First-principles data

formula, space group, method, remark, net moment per formula unit [μB]
tristrontium diphosphide (Sr3P2), P-3m1, r2SCAN, -, 0.00
Ba1 Cu1 S3 Sm1, Cmcm, HSE06, 4f moments left out, 0.00
PdFe, Pm-3m, PBE+SOC, not the ground state, 3.42
Co1 Nb2 Zr1, P21/m, r2SCAN, -, 0.00
Al21 Pd8, I41/a, r2SCAN, -, 0.00
Cu1 K1 S4 Sc2, P21/m, r2SCAN, -, 0.00
B20 chromium monogermanide, P213, N12, other calculations of this phase find no net moment, 0.69
Fe1 Mn2 S4, C2/m, PBEsol, another spin order may be lower, 1.89